Simulation summary

According to r2SCAN, the La(3d) photoemission peak of fergusonite lanthanum orthoniobate in No. 15 (reference: fcc lanthanum, in space group 225) has an initial-state core-level shift of -3.59 eV.